DFT results

C solute in Cu at 750 K by DFT (r2SCAN) -> ΔG_seg at grain boundaries -0.721 eV, lowest site segregation energy ΔE_seg -0.960 eV, ΔV per solute atom 9.58 Å3
Mo solute in Ag at 850 K by DFT (r2SCAN) -> ΔG_seg at grain boundaries -0.052 eV, lowest site segregation energy ΔE_seg -0.066 eV, ΔV per solute atom 1.727 Å3